[PET-MAD-S 1.6+D3(BJ) (machine-learned potential)] monoclinic I6MgPb2 (C2/m, monoclinic), [010] axis strained uniaxially by +1.5%: lowest optical-branch frequency at the BZ center (negative for an imaginary mode) = 18.64 1/cm
[MACE-MPA-0 (machine-learned potential)] tetragonal Ru4V3Zr (P4/mmm, tetragonal): atomic volume = 14.8 Å³/atom
[HSE06] palmierite-type Ba3Nb2O8: calculated smallest direct band-gap energy E_g,dir = 6.28 eV
[HSE03] orthorhombic CuKSe (Cmcm, orthorhombic), fixed KCuS cell: calculated E_g (direct) = 2.790 eV
[r2SCAN] tetragonal AlPd6W (P4/mmm, tetragonal): unscreened free-carrier plasma energy ħω_p = 3.19 eV, smallest principal value of unscreened ħω_p = 2.59 eV, ħω of the lowest plasmon = 21.39 eV, solar absorptivity of the opaque material = 38 %, visible light transmission (VLT) through a 10 nm film = 10 %, hyperbolic spectral bandwidth Δ(ħω) = 0.00 eV
[r2SCAN+D3(BJ)] trigonal HfPtS4 (P-3m1, trigonal), -2% isotropic strain within the (0001) plane: atomic volume = 20.1 Å³/atom
[HSE06 + SOC] Cu2MgSnSe4 (P-42m), electrons: maximum power factor per unit relaxation time (PF/τ) at room temperature = 2.0 ×10¹⁰ W/(m K² s), maximum power factor per unit relaxation time (PF/τ) at 600 K = 7.0 ×10¹⁰ W/(m K² s), maximum power factor per unit relaxation time (PF/τ) at 900 K = 14 ×10¹⁰ W/(m K² s)
[WC] A15 GeNb3 (Pm-3n, cubic), scandium substitutional on germanium, 25% Sc substitution: electronic DOS in a window of about ±0.4 eV centered on the Fermi energy = 0.947 states/eV per atom
[r2SCAN] H-type La2O7Si2 (P-1, triclinic), (010) slab, outermost layer O, subsurface SiO, from the bulk band edges: surface ionisation energy = 7.17 eV
[r2SCAN+rVV10] monoclinic AgAuCl2I2 (C2/c, monoclinic): Cl 3p electron count per atom (filled states) = 5.4, occupied Cl 3p band centre relative to the VBM = -2.83 eV
[r2SCAN+rVV10] monoclinic Cs2Cu2I6Sr (C2/m, monoclinic): energy above the convex hull = 68 meV per atom, atomization energy per atom = 3.06 eV atom⁻¹, density = 4.45 g/cm³, E_form (SOC) = -1.185 eV atom⁻¹
[r2SCAN] rhombohedral Au2CaGa4Pt (R-3m, rhombohedral): absorptive part of the interband relative permittivity at 0.5 eV = 40, absorptive part of the interband relative permittivity at 0.75 eV = 23, absorptive part of the interband relative permittivity at 1 eV = 24, absorptive part of the interband relative permittivity at 1.25 eV = 34, absorptive part of the interband relative permittivity at 1.5 eV = 25, absorptive part of the interband relative permittivity at 2 eV = 25
[r2SCAN] tetragonal As4La2NiPt3 (P-4m2, tetragonal): closest Pt–As contact distance = 2.50 Å, closest Ni–As contact distance = 2.53 Å, closest La–Ni contact distance = 3.27 Å
[PBEsol] tetragonal AsSiTa (P4/nmm, tetragonal): elastic shear modulus = 112 GPa, modulus of elasticity = 277 GPa
[r2SCAN] rhombohedral InO6SbZn2 (R3, rhombohedral): stiffness coefficient c11 = 313 GPa, stiffness coefficient c12 = 156 GPa, stiffness coefficient c13 = 121 GPa, stiffness coefficient c33 = 256 GPa, stiffness coefficient c44 = 66.7 GPa, stiffness coefficient c14 = 3.5 GPa
[HSE06 + SOC] rhombohedral Bi2S4Sn3Te2 (R-3m, rhombohedral): σ_a/τ (undoped, 300 K) = 0.15 ×10¹⁸ per Ω m s, σ_a/τ (undoped, 600 K) = 1.4 ×10¹⁸ per Ω m s, σ_a/τ (undoped, 900 K) = 3.7 ×10¹⁸ per Ω m s